Computed values

## In0.1875Al0.125Ga0.6875N/AlGaN (Al content 18.75%) heterojunction, (0001) orientation, at the in-plane lattice constant of ZnO
HSE06 with spin–orbit coupling results
remark: this method failed a lab check: barrier for holes
band offset VBM(first layer) − VBM(second layer): 0.131 eV

## aluminum arsenide/GaPSb (Sb content 25%) heterojunction, (001) orientation, at the in-plane lattice constant of GaAs
HSE06 with spin–orbit coupling results
band offset VBM(first layer) − VBM(second layer): -0.661 eV
computed energy gap of the first layer: 1.971 eV
computed energy gap of the second layer: 1.469 eV

## MgSeTe (Te content 81.25%)/InAlSb (In content 31.25%) heterojunction, (110) orientation, at the in-plane lattice constant of MgSe0.1875Te0.8125
HSE06 with spin–orbit coupling results
band offset VBM(first layer) − VBM(second layer): -1.493 eV
computed energy gap of the first layer: 2.877 eV
computed energy gap of the second layer: 1.146 eV

## AlAsSb (Sb content 25%)/AlAsSb (Sb content 56.25%) heterojunction, (001) orientation, at the in-plane lattice constant of InP
HSE06 with spin–orbit coupling results
band offset VBM(first layer) − VBM(second layer): -0.230 eV
computed energy gap of the first layer: 1.500 eV
computed energy gap of the second layer: 1.480 eV